compound	space group	method	result
YNiNS	R-3m	r2SCAN+D3(BJ)	unit cell volume (hexagonal axes, 24 atoms) 394.5 Å³
AgAuTe4	P2/c	r2SCANh	unit cell volume (Z = 2) 354.4 Å³